DFT results

r²SCAN gives CuMg30AlO32 (P4/mmm, #123) an average vibrational frequency of the copper atoms of 115 cm⁻¹, an average vibrational frequency of the magnesium atoms of 351 cm⁻¹, an average vibrational frequency of the aluminum atoms of 399 cm⁻¹ and an average vibrational frequency of the oxygen atoms of 449 cm⁻¹.